{"formula": "CoMn2O6", "sg": "C2/m", "case": "at 300 K", "xc": "r2SCAN+U+rVV10", "v_median of heat carriers along the axis of largest κ [km/s]": 4.5, "median τ of heat-carrying phonons along the κ_max direction [ps]": 16}
{"formula": "Sc₂Se₃O₁₀", "sg": "P2₁/c", "case": "for T = 300 K", "xc": "r2SCAN", "median group velocity of heat-carrying phonons [km/s]": 2.0}
{"formula": "ZrMgSe₃", "sg": "P2₁/m", "case": "for T = 300 K", "xc": "r2SCAN+rVV10", "v_median of heat carriers along the axis of largest κ [km/s]": 1.6, "median τ of heat-carrying phonons along the κ_max direction [ps]": 6.0}
{"formula": "SnBa₂O₂Se₂", "sg": "I4/mmm", "case": "for T = 300 K", "xc": "r2SCAN", "κ-weighted median phonon group velocity for transport along the least conductive direction [km/s]": 1.3, "median relaxation time of heat-carrying phonons along the lowest-κ direction [ps]": 28}
{"formula": "NbNaSeS", "sg": "P6₃mc", "case": "for T = 600 K", "xc": "r2SCAN", "κ-weighted median phonon group velocity for transport along the least conductive direction [km/s]": 1.4, "median relaxation time of heat-carrying phonons along the lowest-κ direction [ps]": 4.8}
{"formula": "InSbS", "sg": "C2/m", "case": "for T = 600 K", "xc": "r2SCAN+rVV10", "v_median of heat carriers along the axis of largest κ [km/s]": 1.4, "median τ of heat-carrying phonons along the κ_max direction [ps]": 10}
{"formula": "Ca₃PI₃", "sg": "I4₁32", "case": "for T = 600 K", "xc": "r2SCAN+rVV10", "median group velocity of heat-carrying phonons [km/s]": 1.8}
{"formula": "V₂CuO₆", "sg": "C2/c", "case": "for T = 300 K", "xc": "r2SCAN", "median group velocity of heat-carrying phonons [km/s]": 2.5}
{"formula": "La(CO3)(OH)", "sg": "P212121", "case": "at 300 K", "xc": "r2SCAN", "median group velocity of heat-carrying phonons [km/s]": 2.5}
{"formula": "Nb4SiTe4", "sg": "Pbam", "case": "at 600 K", "xc": "r2SCAN+rVV10", "κ-weighted median phonon group velocity for transport along the least conductive direction [km/s]": 1.2, "median relaxation time of heat-carrying phonons along the lowest-κ direction [ps]": 84}
{"formula": "WInO₄", "sg": "Cmmm", "case": "for T = 600 K", "xc": "r2SCAN+U", "v_median of heat carriers along the axis of largest κ [km/s]": 3.0, "median τ of heat-carrying phonons along the κ_max direction [ps]": 5.4}
{"formula": "CdAs2", "sg": "I4122", "case": "at 600 K", "xc": "r2SCAN+rVV10", "κ-weighted median phonon group velocity for transport along the least conductive direction [km/s]": 1.5, "median relaxation time of heat-carrying phonons along the lowest-κ direction [ps]": 18}
{"formula": "Ga₂Mn₃O₈", "sg": "C2/m", "case": "for T = 300 K", "xc": "r2SCAN+U", "κ-weighted median phonon group velocity for transport along the least conductive direction [km/s]": 2.4, "median relaxation time of heat-carrying phonons along the lowest-κ direction [ps]": 14}
{"formula": "suzukiite (VBaSi₂O₇)", "case": "for T = 300 K", "xc": "r2SCAN+U", "κ-weighted median phonon group velocity for transport along the least conductive direction [km/s]": 2.7, "median relaxation time of heat-carrying phonons along the lowest-κ direction [ps]": 15}
{"formula": "TiPr₂O₅", "sg": "Pnma", "case": "for T = 600 K", "xc": "r2SCAN", "κ-weighted median phonon group velocity for transport along the least conductive direction [km/s]": 2.4, "median relaxation time of heat-carrying phonons along the lowest-κ direction [ps]": 8.8}
{"formula": "HgAs₂O₆", "sg": "P3̄1m", "case": "for T = 300 K", "xc": "r2SCAN", "v_median of heat carriers along the axis of largest κ [km/s]": 2.3, "median τ of heat-carrying phonons along the κ_max direction [ps]": 3.3}
{"formula": "Hf₂Se₃S", "sg": "P3̄m1", "case": "for T = 600 K", "xc": "r2SCAN+rVV10", "v_median of heat carriers along the axis of largest κ [km/s]": 2.2, "median τ of heat-carrying phonons along the κ_max direction [ps]": 14}
{"formula": "BaNiO2", "sg": "Cmcm", "case": "at 300 K", "xc": "r2SCAN+U", "κ-weighted median phonon group velocity for transport along the least conductive direction [km/s]": 1.8, "median relaxation time of heat-carrying phonons along the lowest-κ direction [ps]": 3.2}
{"formula": "tavorite-type VPO₄F", "case": "for T = 300 K", "xc": "r2SCAN+U", "v_median of heat carriers along the axis of largest κ [km/s]": 3.4, "median τ of heat-carrying phonons along the κ_max direction [ps]": 7.6}
{"formula": "orthorhombic MnNaO₂", "case": "for T = 600 K", "xc": "r2SCAN+U", "v_median of heat carriers along the axis of largest κ [km/s]": 3.5, "median τ of heat-carrying phonons along the κ_max direction [ps]": 1.0}
{"formula": "RbCrS₂O₈", "sg": "P3̄", "case": "for T = 300 K", "xc": "r2SCAN+U", "v_median of heat carriers along the axis of largest κ [km/s]": 2.4}
{"formula": "KH2PO4", "sg": "Fdd2", "case": "at 300 K", "xc": "r2SCAN", "median group velocity of heat-carrying phonons [km/s]": 2.6}
{"formula": "VS₂O₈", "sg": "C2/m", "case": "for T = 300 K", "xc": "r2SCAN+U+rVV10", "v_median of heat carriers along the axis of largest κ [km/s]": 3.6}
{"formula": "CuGd₂KS₄", "sg": "Cmcm", "case": "for T = 300 K", "xc": "r2SCAN", "κ-weighted median phonon group velocity for transport along the least conductive direction [km/s]": 1.6, "median relaxation time of heat-carrying phonons along the lowest-κ direction [ps]": 25}